* Nb3O7Cl (Pnma, #62): r2SCAN + SOC SOC-induced valence-band spin splitting 0.00 meV, valence-band spin-splitting coefficient α 0.00 eV Å, magnitude of the conduction-band spin splitting 0.00 meV, spin-splitting strength α in the conduction band 0.00 eV Å
* Zn5SeS4 (P3m1): r2SCAN + SOC SOC-induced valence-band spin splitting 0.00 meV, magnitude of the conduction-band spin splitting 0.00 meV
* arsenopyrite-type RhP2 (P21/c, #14): r2SCAN + SOC SOC-induced valence-band spin splitting 0.00 meV, valence-band spin-splitting coefficient α 0.00 eV Å, magnitude of the conduction-band spin splitting 0.00 meV, spin-splitting strength α in the conduction band 0.00 eV Å
* K3CoH6 (Pnma, #62): r2SCAN + SOC SOC-induced valence-band spin splitting 0.00 meV, valence-band spin-splitting coefficient α 0.00 eV Å, magnitude of the conduction-band spin splitting 0.00 meV, spin-splitting strength α in the conduction band 0.00 eV Å
* Ag2HgCl2F2 (C2/m): r2SCAN + SOC SOC-induced valence-band spin splitting 0.00 meV, valence-band spin-splitting coefficient α 0.00 eV Å, magnitude of the conduction-band spin splitting 0.00 meV, spin-splitting strength α in the conduction band 0.00 eV Å
* Sb4O7 (P-1, #2): r2SCAN + SOC SOC-induced valence-band spin splitting 0.00 meV, valence-band spin-splitting coefficient α 0.00 eV Å, magnitude of the conduction-band spin splitting 0.00 meV, spin-splitting strength α in the conduction band 0.00 eV Å
* CsLaW2O8 (C2/c, #15): r2SCAN + SOC SOC-induced valence-band spin splitting 0.00 meV, valence-band spin-splitting coefficient α 0.00 eV Å, magnitude of the conduction-band spin splitting 0.00 meV, spin-splitting strength α in the conduction band 0.00 eV Å
* K2LiCoH6 (P-3m1): r2SCAN + SOC SOC-induced valence-band spin splitting 0.00 meV, valence-band spin-splitting coefficient α 0.00 eV Å, magnitude of the conduction-band spin splitting 0.00 meV, spin-splitting strength α in the conduction band 0.00 eV Å
* Cs2TeS4 (C2/m, #12): r2SCAN + SOC SOC-induced valence-band spin splitting 0.00 meV, valence-band spin-splitting coefficient α 0.00 eV Å, magnitude of the conduction-band spin splitting 0.00 meV, spin-splitting strength α in the conduction band 0.00 eV Å
* K2LiAgCl4 (Imma, #74): r2SCAN + SOC SOC-induced valence-band spin splitting 0.00 meV, valence-band spin-splitting coefficient α 0.00 eV Å, magnitude of the conduction-band spin splitting 0.00 meV, spin-splitting strength α in the conduction band 0.00 eV Å
* SrBiGaO5 (C2/c, #15): r2SCAN + SOC SOC-induced valence-band spin splitting 0.00 meV, valence-band spin-splitting coefficient α 0.00 eV Å, magnitude of the conduction-band spin splitting 0.00 meV, spin-splitting strength α in the conduction band 0.00 eV Å
* Sr4SbAsO (I4mm, #107): r2SCAN + SOC SOC-induced valence-band spin splitting 0.00 meV, magnitude of the conduction-band spin splitting 0.00 meV
* C5H7BrO2 (P212121): r2SCAN + SOC SOC-induced valence-band spin splitting 11 meV, valence-band spin-splitting coefficient α 0.12 eV Å, magnitude of the conduction-band spin splitting 0.00 meV
* C22H32N2O11 (P1): r2SCAN + SOC SOC-induced valence-band spin splitting 1 meV, magnitude of the conduction-band spin splitting 0.00 meV
* In2HfBr6 (R-3): r2SCAN + SOC SOC-induced valence-band spin splitting 0.00 meV, valence-band spin-splitting coefficient α 0.00 eV Å, spin-orbit split-off energy of the conduction band 0.25 eV, magnitude of the conduction-band spin splitting 0.00 meV, spin-splitting strength α in the conduction band 0.00 eV Å
* Tl6SBr4 (P4/mnc, #128): r2SCAN + SOC SOC-induced valence-band spin splitting 0.00 meV, valence-band spin-splitting coefficient α 0.00 eV Å, magnitude of the conduction-band spin splitting 0.00 meV, spin-splitting strength α in the conduction band 0.00 eV Å
* C16H16BLiO20 (I-4, #82): r2SCAN + SOC SOC-induced valence-band spin splitting 0.00 meV, magnitude of the conduction-band spin splitting 0.00 meV
* BaGeO3 (P-1, #2): r2SCAN + SOC SOC-induced valence-band spin splitting 0.00 meV, valence-band spin-splitting coefficient α 0.00 eV Å, magnitude of the conduction-band spin splitting 0.00 meV, spin-splitting strength α in the conduction band 0.00 eV Å
* K3MnN3 (C2/m, #12): r2SCAN + SOC SOC-induced valence-band spin splitting 0.00 meV, valence-band spin-splitting coefficient α 0.00 eV Å, magnitude of the conduction-band spin splitting 0.00 meV, spin-splitting strength α in the conduction band 0.00 eV Å
* AgGaTe3 (C2/c, #15): r2SCAN + SOC SOC-induced valence-band spin splitting 0.00 meV, valence-band spin-splitting coefficient α 0.00 eV Å, magnitude of the conduction-band spin splitting 0.00 meV, spin-splitting strength α in the conduction band 0.00 eV Å
* C5H7Cl2N5 (Pnma): r2SCAN + SOC SOC-induced valence-band spin splitting 0.00 meV, valence-band spin-splitting coefficient α 0.00 eV Å, magnitude of the conduction-band spin splitting 0.00 meV, spin-splitting strength α in the conduction band 0.00 eV Å
* SrSeS2 (C2/c, #15): r2SCAN + SOC SOC-induced valence-band spin splitting 0.00 meV, valence-band spin-splitting coefficient α 0.00 eV Å, magnitude of the conduction-band spin splitting 0.00 meV, spin-splitting strength α in the conduction band 0.00 eV Å
* Rb3K2AtO6 (C2/m, #12): r2SCAN + SOC SOC-induced valence-band spin splitting 0.00 meV, valence-band spin-splitting coefficient α 0.00 eV Å, magnitude of the conduction-band spin splitting 0.00 meV, spin-splitting strength α in the conduction band 0.00 eV Å
* C6H10Cl2N2 (C2/c, #15): r2SCAN + SOC SOC-induced valence-band spin splitting 0.00 meV, valence-band spin-splitting coefficient α 0.00 eV Å, magnitude of the conduction-band spin splitting 0.00 meV, spin-splitting strength α in the conduction band 0.00 eV Å
* Au2InSbSe4 (P1): r2SCAN + SOC SOC-induced valence-band spin splitting 38 meV, magnitude of the conduction-band spin splitting 6 meV, spin-splitting strength α in the conduction band 0.33 eV Å
* C13H8BrI2NO (P-1): r2SCAN + SOC SOC-induced valence-band spin splitting 0.00 meV, valence-band spin-splitting coefficient α 0.00 eV Å, magnitude of the conduction-band spin splitting 0.00 meV, spin-splitting strength α in the conduction band 0.00 eV Å
* YAgSeS (R-3m): r2SCAN + SOC SOC-induced valence-band spin splitting 0.00 meV, valence-band spin-splitting coefficient α 0.00 eV Å, magnitude of the conduction-band spin splitting 0.00 meV, spin-splitting strength α in the conduction band 0.00 eV Å
* Pb4O2(SO4)(OH)2 (P-1): r2SCAN + SOC SOC-induced valence-band spin splitting 0.00 meV, valence-band spin-splitting coefficient α 0.00 eV Å, magnitude of the conduction-band spin splitting 0.00 meV, spin-splitting strength α in the conduction band 0.00 eV Å
* CsSnH (P21/m): r2SCAN + SOC SOC-induced valence-band spin splitting 0.00 meV, valence-band spin-splitting coefficient α 0.00 eV Å, magnitude of the conduction-band spin splitting 0.00 meV, spin-splitting strength α in the conduction band 0.00 eV Å
* γ-TeO2: r2SCAN + SOC SOC-induced valence-band spin splitting 3 meV, magnitude of the conduction-band spin splitting 130 meV
* KLiBeH4 (P21/m): r2SCAN + SOC SOC-induced valence-band spin splitting 0.00 meV, valence-band spin-splitting coefficient α 0.00 eV Å, magnitude of the conduction-band spin splitting 0.00 meV, spin-splitting strength α in the conduction band 0.00 eV Å